DFT results

With DFT (r2SCAN), we obtain for K3NS2O6·H2O (P-1) a hole effective mass along [101] of 9.1 m₀.